compound & space group & method & result \\
\hline
AgAu14Bi & P4/mmm, tetragonal & r2SCAN & unit-cell volume 291.8 Å³; number of atoms in the cell 16 \\
ordered Sn0.5Si1.5GeC & Pm, monoclinic & r2SCAN & unit-cell volume 125.1 Å³; number of atoms in the cell 8 \\
Ti4WRu3 & P4/mmm & r2SCAN & unit-cell volume (8 atoms) 118.3 Å³ \\
LiCa3RuO6 & R-3c, rhombohedral & HSE06 & unit-cell volume (hexagonal axes) 786.7 Å³; number of formula units Z 6 \\